Computed values

r2SCAN meta-GGA run on LaNiGe₂ (Cmcm), (001)-oriented surface, 8.4 Å thick film finished: work function φ = 3.85 eV
r2SCAN meta-GGA run on HfZr₂N (Immm), (010)-oriented surface, 6.6 Å thick film finished: work function φ = 3.46 eV
r2SCAN meta-GGA run on Ag3BiCd2O6 (C2/m), (010) surface, ending in Cd over AgO2 finished: work function φ = 5.09 eV
r²SCAN+rVV10 run on BaAu2 (P6/mmm), (20-21) surface finished: work function φ = 3.24 eV
r2SCAN meta-GGA run on fluorite-type PtGa₂ (Fm3̄m), (211)-oriented surface finished: work function φ = 4.45 eV
r2SCAN meta-GGA run on Lu₂RuAl (Amm2), (010)-oriented surface finished: work function φ = 3.15 eV
r2SCAN meta-GGA run on BaCu₂Sb₂ (P4/nmm), (100)-oriented surface finished: work function φ = 3.87 eV
r2SCAN meta-GGA run on NbCoB₂ (Pnma), (001)-oriented surface, terminated by B over Nb finished: work function φ = 4.60 eV
HSE06 hybrid DFT run on WIrRh (P2₁/m), (010)-oriented surface, 10.8 Å thick film finished: work function φ = 5.12 eV
vdW-DF3-opt2 run on Nb2Te (P4/nmm), (001) surface finished: work function φ = 4.08 eV
DFT (PBEsol) run on Ti4MnSe8 (F-43m), (001) surface, 10.4 Å film finished: work function φ = 5.03 eV
r2SCAN meta-GGA run on PtAg₅ (P4/mmm), (110)-oriented surface, 4.0 Å thick film finished: work function φ = 4.64 eV